compound & symmetry & system & functional & result \\
\hline
ordered Mg₀.₄Cd₀.₆S₀.₈Se₀.₂ & R3m, rhombohedral & - & DFT-LDA & volume per atom 24.3 A^3/atom \\
Sr2YPd4Sn3 & P-4m2 & - & r2SCAN meta-GGA & spectral reflectance R(λ) at 450 nm 46 %; spectral reflectance R(λ) at 550 nm 49 %; spectral reflectance R(λ) at 633 nm 54 %; spectral reflectance R(λ) at 650 nm 55 % \\
AuZr₂O & Cmcm, orthorhombic & - & r2SCAN meta-GGA & ωp 3.48 eV; RMS Fermi velocity 3.72 ×10⁵ m/s; ρλ 16.5 ×10⁻¹⁶ Ω m²; smallest principal plasma frequency 2.61 eV; plasma frequency along the direction where it is highest 3.96 eV; resistivity × MFP along the best axis 13.2 ×10⁻¹⁶ Ω m² \\
Heusler SnTiRu₂ & - & using the r²SCAN-relaxed structure & RPA & atomisation energy per atom 5.93 eV/atom \\